At the HSE06+D3 level, C6H10ClNO2 [P-1, no. 2] shows a volume of the conventional unit cell (Z = 2) of 370.3 Å³ and a volume per atom of 9.257 Å³. According to PET-MAD-S 1.6+D3(BJ) (machine-learned potential), Na2MgTiS4 [I-42m, no. 121] has a volume of the conventional unit cell of 322.0 Å³ and a number of atoms in the cell of 16. At the PET-MAD-S 1.6 (machine-learned potential) level, Sc5PTe4 [Immm, no. 71] shows a volume of the conventional unit cell of 482.6 Å³, a number of atoms in the cell of 20 and a volume per atom of 24.13 Å³. According to MS-PBEl, SrCu2GeSb2 [P-3m1] has a volume of the conventional unit cell of 135.4 Å³, a number of formula units Z of 1 and a volume per atom of 22.56 Å³. At the RPBE level, HfZrSe4 [I-4m2, no. 119] shows a volume of the conventional unit cell of 343.4 Å³ and a number of formula units Z of 2. According to HSEsol, La12BiMg6Pt4IrO36 [P-1, no. 2] has a volume of the conventional unit cell of 736.2 Å³ and a number of formula units Z of 1. At the r²SCAN level, PbEuCl4 [P4/mmm, no. 123] shows a volume of the conventional unit cell of 169.4 Å³ and a number of formula units Z of 1. According to r²SCAN, Os2BeSi [Fm-3m, no. 225] has a volume of the conventional unit cell of 188.2 Å³, a number of formula units Z of 4 and a volume per atom of 11.76 Å³.